Computed values

Formula  Symmetry  System  Theory  Result
KMnNpO6  P312, #149  recoil-free γ-ray resonance absorption by neptunium-237  r2SCAN meta-GGA  Np isomer shift δ (vs. NpAl2) -79 mm/s
NH4VO(PO4)·H2O  P2_1, #4  -  r2SCAN+U+rVV10  vibrational free energy at 50 K 183 meV per atom; vibrational free energy at 100 K 182 meV per atom; vibrational free energy at 200 K 176 meV per atom; vibrational free energy at 298 K 166 meV per atom; vibrational free energy at 600 K 110 meV per atom
LaCuAl3  I-4m2, #119  -  r2SCAN meta-GGA  interband imaginary permittivity ε″ at 0.5 eV 31; interband imaginary permittivity ε″ at 0.75 eV 25; interband imaginary permittivity ε″ at 1 eV 26; interband imaginary permittivity ε″ at 1.25 eV 28; interband imaginary permittivity ε″ at 1.5 eV 27; interband imaginary permittivity ε″ at 2 eV 24
1T-TiSe2  -  Si_Ti defect, 1 out of 9  HSE06+D3(BJ)  electronic density of states near the Fermi level (within about 0.4 eV) 0.114 states/eV per atom
Si2ON2  Cmc2_1, #36  Zn_Si defect  HSE06 hybrid DFT  free-to-bound emission linewidth at room temperature (electron capture in charge state -1) 0.75 eV
W5Mo  C2/m  +1.2% biaxial strain in the (100) plane  GGA-PBEsol  average volume per atom 15.9 Å³ per atom
MgVBO4  Cmcm, #63  -  r2SCAN+U  absolute value of the nuclear quadrupole coupling constant of vanadium 9.06 MHz; highest NQR transition frequency for V 1.90 MHz; main component V_zz of the EFG tensor at B -0.59 ×10²¹ V/m²; (V_xx − V_yy)/V_zz at the B site 0.79; absolute value of the nuclear quadrupole coupling constant of boron 0.576 MHz; highest NQR transition frequency for B 0.317 MHz
ordered CuGaTe0.5Se1.5  C2, #5  at T = 300 K  r2SCAN meta-GGA  3rd-order/2nd-order force ratio in percent for thermal displacements with classical statistics 21; percentage of the inverse lifetime of heat-carrying phonons due to four-phonon collisions 13; off-diagonal contribution to lattice thermal conductivity in percent 2
RaLa2ZnO5  I4/mcm, #140  -  r2SCAN meta-GGA  average Ra Bader charge 1.59 e; average La Bader charge 2.08 e; average Zn Bader charge 1.19 e; average O Bader charge -1.39 e
Y4Al2O  I4/mmm, #139  -  GGA-PBEsol  crystallographic density D_x 4.340 g/cm3; mean nearest-neighbour (NN) spacing 2.617 angstrom; cell length a 4.542 angstrom; lattice constant c 15.79 angstrom; average of the 9 shortest interatomic distances from the Al site 3.176 angstrom
CuAl2-type Mn2B  -  -  r2SCAN+DMFT at 600 K with a fixed double counting  magnetic-ion share of the DMFT DOS at the gap edge where that share is smaller (0 if gapless or if a wide band sets the gap) 0.00 %
Cu3TeS3Cl  R3m, #160  -  r2SCAN meta-GGA  mean Cu Bader volume 13.7 Å³; mean Te Bader volume 26.0 Å³; mean S Bader volume 22.8 Å³; mean Cl Bader volume 24.5 Å³
GaCrMoO6  P42nm  at 600 K  r2SCAN+U  κ_lat 4.4 W/m·K; lattice contribution to thermal conductivity in the isotopically pure limit 4.5 W/m·K; lattice thermal conductivity at a grain size of 100 nm 3.7 W/m·K; thermal diffusivity of the lattice 1.2 mm²/s; ρc_v 3.67 MJ/(m³ K); heat-capacity-weighted anharmonic linewidth (% of frequency) 5.3
ordered Ta0.5Nb0.5N  P31m, #157  -  BEEF-vdW  enthalpy of formation -1.10 eV atom⁻¹
CaFe2SnO6  R3  -  r2SCAN+U  net magnetization 0.00 μB/atom
BaDy2S4  Pnma  at 300 K  r2SCAN+rVV10  median free path of the heat carriers 45 nm; median phonon group velocity (heat-carrying modes) 2.3 km/s; median heat-carrier lifetime 18 ps